DFT results

Q: What does r²SCAN give for PtNi3Si4 [P21/m]?
A: The conventional cell volume is 203.5 Å³ and the number of formula units Z is 2.

Q: What does PET-MAD-S 1.6 (machine-learned potential) give for InSrS₂Cl [C2/m, #12]?
A: The conventional cell volume (Z = 4) is 562.9 Å³.

Task: estimate the LDA result for corundum-type Ga₂O₃.
Answer: volume of the conventional unit cell (hexagonal axes) 287.1 Å³, number of atoms in the cell 30 and volume per atom 9.570 Å³

Q: What does r²SCAN give for the hafnium niobium nitride HfNb₃N₆ [P2₁/m, #11]?
A: The volume of the unit cell (20 atoms) is 204.4 Å³.

Task: estimate the r2SCAN+D3(BJ)-ATM result for Nb2O2I3Br [P1].
Answer: unit cell volume 211.2 Å³ and number of formula units Z 1

Task: estimate the optB88-vdW result for intermetallic SrPtGa₆ [P4/mmm, #123].
Answer: unit cell volume (8 atoms) 164.3 Å³

Q: What does r²SCAN give for D019 SnFe₃?
A: The unit-cell volume is 113.4 Å³ and the number of formula units Z is 2.

Q: What does PBE give for intermetallic SrCaMn₂Bi₄ [P4mm, #99] (remark: not the ground state)?
A: The unit cell volume is 231.3 Å³ and the number of formula units Z is 1.